Computed values

PbMgCrCl$_{6}$ (space group #9) / r²SCAN+U+rVV10 / cell volume per atom: 24.9 Å³ per atom
ordered CuIn$_{0.5}$Al$_{0.5}$Te$_{2}$ (space group #82), conduction electrons / r²SCAN + spin-orbit coupling (remark: The undoped crystal's own electrons and holes change the coefficient by 10 μV/K or more up to 10¹⁸ per cm³ at 900 K, and the second set's often at heavier doping and lower temperature too. Those values hang on the gap, and on giving electrons and holes the same relaxation time. r2SCAN usually makes a gap too narrow. HSE06 gives these bands a gap of 1.34 eV) / maximum PF/τ at room temperature with a Seebeck coefficient of at least 100 μV/K in magnitude: 6.2 ×10¹⁰ W/(m K² s)
PbTe$_{2}$ (space group #205) / DFT (PBEsol) / Hill shear modulus: 4.29 GPa / polycrystalline Young's modulus (Hill): 12.34 GPa / elastic stiffness c11: 43.38 GPa / elastic stiffness c12: 28.66 GPa / elastic stiffness c44: 2.94 GPa / Voigt-Reuss-Hill Poisson ratio ν$_{VRH}$: 0.439
LiSr2NS (space group P4/mmm) / DFT (r2SCAN) / hole effective mass (harmonic mean over directions): 0.749 m₀
CaPtGaAl$_{2}$ (space group #107) / DFT (r2SCAN) / shear elastic modulus: 40.2 GPa / elastic modulus (E): 104 GPa / Poisson's ratio: 0.30 / ρ: 6.21 g/cm3 / bulk modulus: 86.1 GPa / elastic anisotropy (universal index): 0.18
TiGeO$_{4}$ (space group #65), 1 + 1 superlattice / TASK / median ħω of optical transitions: 7.974 eV
V$_{3}$MoRu$_{2}$ (space group #123) / DFT (r2SCAN) / bare conduction-electron plasma energy E$_{p}$: 4.27 eV / minimum Drude plasma frequency over polarization directions: 3.73 eV / energy of the lowest plasmon mode: 11.10 eV / α$_{s}$ (opaque sample): 35 % / T$_{lum}$ (film thickness 10 nm): 11 % / energy width ΔE of the hyperbolic window: 0.00 eV
Ta$_{2}$Mo$_{2}$CN (space group #44) / DFT (PBEsol) / cell volume per atom: 12.6 Å³ per atom
SrAcCuO$_{4}$ (space group #63) / DFT (r2SCAN) / energy above hull (E$_{hull}$): 0.0 meV atom⁻¹ / cohesive energy: 5.42 eV per atom / ρ: 7.65 g/cm3 / formation energy per atom including spin-orbit coupling: -2.480 eV per atom
MgZrN$_{2}$ (space group #166), interstitial magnesium (Mg$_{\mathrm{i}}$), in the growth that favours it most / r²SCAN with HSE06 band edges (remark: further charges may be stable) / energy of formation for net charge +2 with the electron chemical potential at the VBM: 0.16 eV / energy of formation for net charge +1 with the electron chemical potential at the VBM: 2.19 eV / energy of formation for net charge 0 with the electron chemical potential at the VBM: 4.23 eV
Mg$_{3}$GaAl (space group #71) / DFT (r2SCAN) / EFG V$_{zz}$ (Ga): 6.50 ×10²¹ V/m² / η of the EFG at Ga: 0.63 / magnitude of e²qQ/h at the Ga site: 26.9 MHz / frequency of the uppermost Ga NQR line: 14.3 MHz / EFG V$_{zz}$ (Al): 1.05 ×10²¹ V/m² / η of the EFG at Al: 0.36
lithium platinate (Li$_{2}$PtO$_{3}$) (space group #12) / DFT (r2SCAN) / mean vibrational wavenumber of the Li sublattice: 313 cm⁻¹ / mean vibrational wavenumber of the Pt sublattice: 201 cm⁻¹ / mean vibrational wavenumber of the O sublattice: 456 cm⁻¹
CrAuS2 (space group #166), ε_biax = +1% in the (10-10) plane / mBEEF / net spin moment: 0.00 μB/atom
C$_{10}$H$_{16}$AgF$_{6}$N$_{4}$P (space group #15) / r²SCAN+rVV10 / formation energy per atom: -0.60 eV per atom
V2NiAs (space group P21/m) / PBEsol+DMFT / largest persistent d-electron local moment in the paramagnet: 0.350 Bohr magnetons / largest equal-time local magnetic moment of any d shell: 1.936 Bohr magnetons / quasiparticle mass enhancement: 1.396
MgCdO2 (space group R-3m) / r²SCANh / calculated electronic band gap: 2.90 eV
Ba$_{3}$AlAs$_{3}$ (space group #62) / r²SCAN+rVV10 / formation energy per atom: -1.25 eV per atom
La2Pt2O5 (space group P42/m), at 300 K / DFT (r2SCAN) / lattice heat conductivity: 8.5 W/(m·K) / isotopically pure lattice thermal conductivity: 8.6 W/(m·K) / lattice thermal conductivity of a polycrystal with 100 nm grains: 5.2 W/(m·K) / lattice thermal diffusivity (D$_{lat}$): 3.6 mm²/s / heat capacity at constant volume (C$_{v}$): 2.37 MJ/(m³ K) / anharmonic linewidth/frequency (heat-capacity-weighted, %): 0.94
Pd$_{6}$AuSn (space group #12) / DFT (r2SCAN) / cell volume per atom: 15.8 Å³ per atom
Ca$_{4}$AsPO (space group #107) / r²SCAN + spin-orbit coupling / undoped conductivity σ along lattice vector a divided by scattering time τ at 900 K: 0.00039 ×10¹⁸ per Ω m s / intrinsic σ/τ along c at 900 K: 0.00014 ×10¹⁸ per Ω m s
Zr$_{3}$NiC (space group #63) / DFT (r2SCAN) / plasma energy ħω_p: 2.78 eV / root mean square (RMS) electron velocity on the Fermi surface: 2.91 ×10⁵ m/s / product of electrical resistivity ρ and carrier mean free path λ: 19.9 ×10⁻¹⁶ Ω m² / min. plasma freq.: 2.26 eV / largest principal value of ω$_{p}$: 3.31 eV / resistivity scaling figure of merit ρλ for the best axis: 14.9 ×10⁻¹⁶ Ω m²
C6H8N2O2Se (space group P21/c), on the lattice of C6H8N2O2S / HISS / calculated electronic band gap: 4.13 eV
HfTi$_{2}$NiCu$_{2}$Al$_{3}$ (space group #38) / DFT (r2SCAN) / formation energy per atom: -0.46 eV per atom
MgZr6Te2 (space group P-62m) / DFT (r2SCAN) / cell volume per atom: 22.6 Å³ per atom